First-principles data

Within DFT-r2SCAN, Sc2PdZn (space group P4/mmm) is found to have a volume of 18.1 Å³/atom.
Within DFT-r2SCAN, CrFeNi2 (space group P4/mmm) is found to have a formation energy of -0.03 eV/atom.
Within DFT-r2SCAN, Ba₃CaNi (space group Pm-3m, cubic) is found to have an elastic constant (C11) of 27.0 GPa, an elastic constant (C12) of 9.7 GPa and an elastic constant (C44) of 10.5 GPa.
Within DFT-r2SCAN, Fe3Ni12Pd (space group P4/mmm) is found to have a theoretical band gap of 0.00 eV.
ordered Mg₀.₅Zn₀.₅Ag (space group Fm-3m, cubic) was studied in DFT-r2SCAN, where its reflectance (450 nm) equals 56 %, its reflectance (550 nm) equals 40 %, its reflectance (633 nm) equals 89 % and its reflectance (650 nm) equals 91 %.
H at an interstitial site in Ga₂SiS (space group I-42d, tetragonal) (optimal growth conditions for forming the defect) was studied in r2SCAN with HSE06 band edges, where its formation energy with Fermi level at valence band top (charge +1) equals 0.57 eV and its formation energy with Fermi level at valence band top (charge -1) equals 3.18 eV.
Within DFT-r2SCAN, Cr₃Al (space group Immm, orthorhombic) is found to have a hole mass (along b) of 0.46 m_e, a hole mass (along a) of 0.50 m_e and a hole mass (along c) of 0.52 m_e.
Fe3PdB2 (space group P-1) was studied in DFT-r2SCAN, where its magnetic moment equals 1.22 μB/atom.